Simulation summary

Compound & Space group & Theory & Unit cell volume [Å³] & Number of atoms in the cell \\
\hline
Y3AgCd3Ga2 & P-62m & DFT (r2SCAN) & 200.9 & 9 \\